1. LiAl2Se3I (space group Cm): r2SCAN+rVV10, under hydrostatic pressure hydrostatic bulk modulus 30 GPa